{"compound": "Sc2ZrZnC", "space_group": "P4/mmm", "method": "r²SCAN", "unit cell volume [Å³]": 90.36, "number of atoms in the cell": 5, "volume per atom [Å³]": 18.07}
{"compound": "orthorhombic Si2 Sr1 Y1", "space_group": "Amm2", "method": "r²SCAN", "unit cell volume [Å³]": 196.0, "number of atoms in the cell": 8}
{"compound": "cubic double perovskite Ba₂CdOsO₆", "method": "rev-vdW-DF2", "unit cell volume (Z = 4) [Å³]": 584.1}
{"compound": "tetragonal Rh2 Sr1 Zr1", "space_group": "P4/mmm", "method": "r²SCAN", "unit cell volume (Z = 1) [Å³]": 81.12, "volume per atom [Å³]": 20.28}
{"compound": "TiCoCu", "space_group": "P4/nmm", "method": "PBEsol", "unit cell volume (Z = 2) [Å³]": 74.47, "volume per atom [Å³]": 12.41}
{"compound": "trigonal Mo7 N8 Ta1", "space_group": "P3m1", "method": "MACE-MPA-0 (machine-learned potential)", "unit cell volume [Å³]": 162.1, "number of atoms in the cell": 16}
{"compound": "LiMg2In", "space_group": "P4/mmm", "method": "r²SCAN", "unit cell volume (4 atoms) [Å³]": 84.20}
{"compound": "Cs2GeCl5Br", "space_group": "I4mm", "method": "r²SCAN", "unit cell volume (18 atoms) [Å³]": 568.0}
{"compound": "SrCaZnBiAs", "space_group": "Cmc21", "method": "HSE06", "unit cell volume [Å³]": 578.8, "number of atoms in the cell": 20, "volume per atom [Å³]": 28.94}
{"compound": "orthorhombic Mg4 Mn1 Pt1", "space_group": "C222", "method": "PBE", "unit cell volume [Å³]": 700.6, "number of atoms in the cell": 36, "volume per atom [Å³]": 19.46}
{"compound": "monoclinic Al3 As7 Ga1 In1 Y2", "space_group": "Cm", "method": "PBEsol", "unit cell volume [Å³]": 731.0, "number of atoms in the cell": 28}
{"compound": "monoclinic Br5 Cs1 Li3 Rb1", "space_group": "Cm", "method": "BEEF-vdW", "unit cell volume [Å³]": 638.3, "number of atoms in the cell": 20}
{"compound": "tetragonal Ce2 Cu2 Mg1", "space_group": "P4/mbm", "method": "r²SCAN", "unit cell volume [Å³]": 234.2, "number of atoms in the cell": 10}
{"compound": "Sr2Ca2Si3GeN4", "space_group": "Pm", "method": "HSE06", "unit cell volume [Å³]": 195.7, "number of formula units Z": 1, "volume per atom [Å³]": 16.31}
{"compound": "Nd3Cu3Sb4", "space_group": "I-43d", "method": "r²SCAN", "unit cell volume (Z = 4) [Å³]": 926.8}
{"compound": "rhombohedral In1 Mn2 Pd4 Sb1", "space_group": "R3̄m", "method": "r²SCAN", "unit cell volume (hexagonal axes) [Å³]": 393.9, "number of formula units Z": 3}